Computed values

Formula & Space group & System & Theory & Remark & Seebeck coefficient at 300 K and a carrier concentration of 1e+18 cm⁻³ [μV/K] & Seebeck coefficient at 300 K and a carrier concentration of 1e+19 cm⁻³ [μV/K] & Seebeck coefficient at 300 K and a carrier concentration of 1e+20 cm⁻³ [μV/K] & Seebeck coefficient at 300 K and a carrier concentration of 1e+21 cm⁻³ [μV/K] \\
\hline
orthorhombic Ru$_2$Si$_3$ & - & n-type carriers & r2SCAN with spin–orbit coupling & The undoped crystal's own electrons and holes change the coefficient by 10 μV/K or more up to 10¹⁸ per cm³ at 600 K and up to 10¹⁹ at 900 K, and the second set's often at heavier doping and lower temperature too. Those values, of which some even have their sign reversed, hang on the gap, and on giving electrons and holes the same relaxation time. HSE06 gives these bands a gap of 1.08 eV & -564 & -367 & -181 & -43 \\
BiPO4 & P21/m & electrons & r2SCAN with spin–orbit coupling & - & -684 & -487 & -294 & -125 \\